At the HSE06 hybrid DFT level, ZnCu3Ag2 (P4/mmm) shows a unit cell volume (6 atoms) of 85.76 Å³ and a volume per atom of 14.29 Å³.
At the HSE06 hybrid DFT level, MoNi3 (Pmmm) shows a unit cell volume of 46.31 Å³ and a number of atoms in the cell of 4.
According to MACE-MPA-0 (machine-learned potential), Ag2Cu3NiSn2 (Pm) has a unit cell volume of 126.7 Å³ and a number of formula units Z of 1.
At the r2SCAN meta-GGA level, ScSi3N5 (Pnma) shows a unit cell volume (36 atoms) of 400.3 Å³.
At the MS-PBEl level, ZrSi2Ge (I4/mmm) shows a unit cell volume of 132.0 Å³ and a number of atoms in the cell of 8.
According to DFT (PBEsol), Ag6In8BiSb (Cm) has a unit cell volume of 733.3 Å³ and a number of atoms in the cell of 32.
According to HSE06 hybrid DFT, quaternary Heusler SnNiCoMn has a unit cell volume of 225.6 Å³, a number of formula units Z of 4 and a volume per atom of 14.10 Å³.
According to DFT (PBE), CeCo4B4 (P42/nmc) has a unit cell volume of 178.7 Å³ and a number of formula units Z of 2.
At the DFT-LDA level, Cs3KS2 (P-4m2) shows a unit cell volume of 230.6 Å³ and a number of atoms in the cell of 6.
According to SevenNet-l3i5 (machine-learned potential), MoW2TaP4 (P-6m2) has a unit cell volume (Z = 1) of 119.6 Å³ and a volume per atom of 14.95 Å³.
At the r2SCAN meta-GGA level, Y5NiAg4 (P4/mmm) shows a unit cell volume of 228.7 Å³ and a number of atoms in the cell of 10.
At the r2SCAN meta-GGA level, ordered Al2CS0.5Se0.5 (I-4) shows a unit cell volume of 252.6 Å³ and a number of atoms in the cell of 16.
At the r²SCAN+D3 level, SmAlO3 (Pnma) shows a unit cell volume (20 atoms) of 206.8 Å³.
At the SevenNet-l3i5 (machine-learned potential) level, Co2CrGe (Fm-3m) shows a unit cell volume (Z = 4) of 188.8 Å³ and a volume per atom of 11.80 Å³.
At the optB86b-vdW level, perovskite potassium magnesium fluoride (Pm-3m) shows a unit cell volume of 64.30 Å³ and a number of formula units Z of 1.
According to DFT (PBEsol), NbTiO4 (Cmmm) has a unit cell volume of 132.2 Å³ and a number of formula units Z of 2.
According to r2SCAN meta-GGA, Y2Sc3N5 (Immm) has a unit cell volume (Z = 2) of 254.2 Å³ and a volume per atom of 12.71 Å³.
According to r²SCAN+U, VTi2O6 (P42/mnm) has a unit cell volume of 184.3 Å³ and a number of atoms in the cell of 18.
At the PET-OMat-S (machine-learned potential) level, Mo2Ta4C3 (P3m1) shows a unit cell volume of 121.4 Å³ and a number of atoms in the cell of 9.
According to PET-OMAD-S (machine-learned potential), Ta4Pt5Pd (P4/mmm) has a unit cell volume (10 atoms) of 156.7 Å³.
At the r2SCAN meta-GGA level, Zr4C3N (Pm-3m) shows a unit cell volume of 102.5 Å³, a number of atoms in the cell of 8 and a volume per atom of 12.81 Å³.
According to r2SCAN meta-GGA, FeHfSb (Pnma) has a unit cell volume (Z = 4) of 217.0 Å³ and a volume per atom of 18.08 Å³.
According to DFT (PBEsol), WCdCu2O4 (I4mm) has a unit cell volume (Z = 2) of 254.3 Å³ and a volume per atom of 15.89 Å³.
According to r²SCAN+D4+SOC, ZnCuLaMg (F-43m) has a unit cell volume (16 atoms) of 333.6 Å³.
According to r²SCAN+rVV10, Ta2Si2CN4 (P-6m2) has a unit cell volume (Z = 1) of 101.9 Å³.
According to HSE06+D3(BJ), SO3 (P21/c) has a unit cell volume (16 atoms) of 213.2 Å³.
At the r2SCAN meta-GGA level, V8O15 (C2/m) shows a unit cell volume of 506.0 Å³ and a number of atoms in the cell of 46.
According to r2SCAN meta-GGA, Sn2Co3Si (P1) has a unit cell volume (24 atoms) of 337.9 Å³.
According to r2SCAN meta-GGA, Ga2PdSr8 (C2/m) has a unit cell volume (Z = 2) of 823.9 Å³.
At the DFT (PBEsol) level, BSbO4 (I41/amd) shows a unit cell volume of 218.4 Å³, a number of atoms in the cell of 24 and a volume per atom of 9.101 Å³.
According to r²SCAN+rVV10, AuSb (Fm-3m) has a unit cell volume (8 atoms) of 182.2 Å³ and a volume per atom of 22.78 Å³.
At the r2SCAN meta-GGA level, Sc2Mg2Te5 (P63/mmc) shows a unit cell volume (Z = 2) of 522.7 Å³.